r2SCAN shifted to the HSE06 gap predicts that RaAu2O4 (I4_1/a, no. 88) has an absorption threshold for vertical transitions at α = 1 μm⁻¹ of 3.08 eV, a calculated absorption onset energy minus bandgap of 0.05 eV, an absorption threshold for vertical transitions at α = 10 μm⁻¹ of 4.01 eV, a direct-transition absorption coefficient α(589 nm) of 0.00 per μm and an ideal solar cell efficiency η (thickness L = 0.5 μm, direct absorption) of 3.3 %.
r²SCAN predicts that Y3RuB7 (Cmcm, no. 63) has a plasma frequency ω_p of 1.51 eV, a root-mean-square Fermi velocity of 2.04 ×10⁵ m/s, an interconnect figure of merit ρλ of 59.4 ×10⁻¹⁶ Ω m², a lowest plasma frequency ω_p of 1.45 eV, a largest principal plasma frequency of 1.54 eV and a product of resistivity and electron mean free path along the most favourable axis of 53.6 ×10⁻¹⁶ Ω m².
GGA-PBEsol predicts that Cs2Au2TeSe5 (C2, no. 5) (remark: doubtful) has a ⟨ε_∞⟩ of 9.208 and a long-wavelength index of refraction (isotropic average) of 3.034.
r2SCAN+U+rVV10 predicts that K2LiCu2Cl6 (C2/m) has a Cu 3d partial density of states at the Fermi level per eV per Cu atom of 1.14 and a Cl 3p partial density of states at the Fermi level per eV per Cl atom of 0.28.
HSE gives arsenic incorporated on the tellurium sublattice (As_{Te}) (4-fold site) in Cd3Hg3Se2Te4 (P1, no. 1) (1 out of 8) a calculated maximum bandgap in the neighbourhood of the Fermi energy of 0.760 eV and a calculated gap between the highest occupied and lowest unoccupied levels of 0.000 eV.
r²SCAN gives a random solid solution of Co0.492Rh0.508 (Fm-3m, no. 225) an E_form of 0.0 eV/atom.
r2SCAN+rVV10 gives CuInGa4Te8 (P-42m, no. 111) (calculated at 300 K) a cubic-to-harmonic force ratio in percent at classical thermal displacements of 20, a four-phonon percentage of the total scattering rate of heat-carrying phonons of 9 and a percent of lattice heat conduction due to interband phonon tunneling of 2.
r²SCAN predicts that HfZrMnCo (F-43m, no. 216) has an unscreened plasma energy of the conduction electrons of 3.48 eV, a lowest plasmon energy of 18.68 eV, a total solar absorptance of an opaque surface of 44 %, a luminous transmittance of a 10 nm thick film of 21 % and an average interband dielectric loss factor ε″ over the 800–2500 nm band of 39.
r²SCAN predicts that Mg2Rh5InB2 (P4/mbm, no. 127) has a colour parameter L* of 76, a CIELAB a* (+ red, − green) of -3, a CIE 1976 b* coordinate of 5 and a C* value in CIELAB color space of 6.
Boltzmann equation in r2SCAN+U gives Li4CrCl6F (R3m, no. 160) (temperature: 300) (remark: without scattering by spins) an average κ_lat (r2SCAN+U, 300 K) of 2.08 W/m-K, a minimum over directions of the lattice thermal conductivity κ_l at 300 K from Boltzmann transport using r2SCAN with a Hubbard U correction of 1.70 W/m-K and a r2SCAN+U Boltzmann-transport phonon thermal conductivity anisotropy factor (highest/lowest direction) at T = 300 K of 1.67.
r2SCAN+rVV10 gives CeOI (P4/nmm, no. 129) an electron density-of-states effective mass of 1.9 m0, an effective density of states for electrons at T = 300 K of 6.5e+19 cm^-3, a spacing of the two lowest conduction bands in the spin channel of the CBM of 0.08 eV, an energy separation to the opposite-spin conduction band minimum of 0.58 eV, an effective hole mass of 17 m0 and a valence band DOS mass of 7.8 m0.
r²SCAN gives the (110) surface of Ti6In2N (I4/mmm) (ending in Ti2In2 over Ti4N) a work function of 4.2 eV.
r2SCAN+rVV10 gives Y8CAs3Te4 (R-3m, no. 166) a bulk modulus K of 78 GPa.
GW (G0W0 from r2SCAN) gives LaYO3 (P-3m1, no. 164) (under an applied pressure of 2.5 GPa) a calculated direct gap E_g,dir of 5.506 eV.
r²SCAN gives the A15 V3Au (110) surface (Pm-3n, no. 223) (terminated by half a plane of Au, with V beneath) a surface energy of 2.4 J/m².
HSE06 with independent particles, at long wavelengths predicts that MgZnO2 (P3m1) (wavelength: 589) has a HSE06 independent-particle refractive index in the long-wavelength limit of 1.74 and a zero-frequency IPA birefringence from the HSE06 band structure of 0.003.